Calculated properties

| compound | space group | functional | result |
|---|---|---|---|
| C7H7ClN2 | Cc | r²SCAN+rVV10 | energy separation between the two highest valence bands 0.06 eV |
| orthorhombic SrPdSn₆ intermetallic | Amm2 | DFT-r2SCAN | unscreened Drude plasma frequency ħω_p 4.92 eV; smallest principal value of unscreened ħω_p 3.91 eV; lowest plasmon excitation energy 13.02 eV; −ε_1/ε_2 at 633 nm 0.58; solar-weighted absorptance of an optically thick sample 28 %; T_lum (film thickness 10 nm) 17 % |